Simulation summary

intermetallic AlRh2Ni (P4/mmm) by HSE (remark: doubtful: a missing or small moment may come from starting with too little spin, or none) -> volume of the conventional unit cell (Z = 1) 50.22 Å³
Ni16MoSi7O32 (P-43m) by r²SCAN+U -> cell volume 533.7 Å³, number of atoms in the cell 56
intermetallic PtAuIn3 (P2/m) by r²SCAN -> unit cell volume (Z = 2) 213.0 Å³, volume per atom 21.30 Å³
TaCoSi2 (tantalum cobalt silicide) (Pmmm) by GGA-PBE (remark: doubtful: it relaxed to a cell whose proportions differ from the given one's by over 8%) -> cell volume V 53.63 Å³, number of formula units Z 1, volume per atom 13.41 Å³
BaLaBi (Imm2) by PET-OMAD-S (machine-learned potential) -> cell volume V (Z = 4) 452.6 Å³
Mo4S7Se (Pm) by GFN1-xTB (tight binding) (remark: doubtful: it relaxed to a cell whose proportions differ from the given one's by over 8%) -> unit cell volume 218.4 Å³, number of formula units Z 1, volume per atom 18.20 Å³
In3Ga2AlN6 (indium gallium aluminum nitride) (P3m1) by GFN1-xTB (tight binding) -> cell volume V (12 atoms) 178.9 Å³, volume per atom 14.90 Å³
Mn5B2Ga (I4/mcm) by SevenNet-0 (machine-learned potential) -> unit cell volume (32 atoms) 336.2 Å³
RbNaMg2P2 (rubidium sodium magnesium phosphide) (P4mm) by PET-OMat-S (machine-learned potential) -> volume of the conventional unit cell 153.3 Å³, number of atoms in the cell 6
TeSe (C2) by PET-MAD-S 1.6+D3(BJ) (machine-learned potential) -> cell volume (Z = 6) 367.2 Å³
HfCr6P4 (hafnium chromium phosphide) (P-6m2) by r²SCAN -> unit-cell volume (Z = 1) 146.1 Å³, volume per atom 13.28 Å³
indium phosphate (I4_1/amd) by MACE-MPA-0+D3(BJ) (machine-learned potential) -> unit cell volume 268.9 Å³, number of atoms in the cell 24, volume per atom 11.21 Å³
CuAl4Sb3Te2 (C2) by GGA-PBE -> unit cell volume 588.2 Å³, number of formula units Z 2
CuAuO2 (copper gold oxide) (R-3m) by GGA-PBEsol -> volume of the unit cell (hexagonal axes, Z = 3) 171.5 Å³
KLiTaNbO6 (R3) by SevenNet-0 (machine-learned potential) -> unit cell volume (hexagonal axes) 390.6 Å³, number of formula units Z 3
RbKNb2O6 (I4mm) by TM -> conventional cell volume 266.8 Å³, number of formula units Z 2
CsPbO(CO3) (P1) by r²SCAN -> unit cell volume (Z = 2) 249.2 Å³, volume per atom 17.80 Å³
AsSeCl (P2_1/c) by r²SCAN+rVV10 -> cell volume 329.3 Å³, number of atoms in the cell 12
Na9NTe3 (Pm-3m) by GGA-PBEsol -> cell volume (Z = 1) 330.2 Å³, volume per atom 25.40 Å³
CoHfSnO6 (P-31c) by r²SCAN+U+rVV10 -> volume of the conventional unit cell (Z = 2) 196.0 Å³
LiAg2Al3Te6 (P31m) by PET-OMAD-S (machine-learned potential) -> unit cell volume 314.0 Å³, number of atoms in the cell 12
intermetallic RhPtRuAl3 (P4mm) by GGA-PBEsol -> cell volume V (6 atoms) 80.83 Å³
SrSn2As2 (strontium tin arsenide) (C2/m) by GGA-PBEsol -> volume of the conventional unit cell 271.0 Å³, number of formula units Z 2
Al2Ga2PAs3 (Pmm2) by optB88-vdW -> unit cell volume 187.0 Å³, number of atoms in the cell 8, volume per atom 23.37 Å³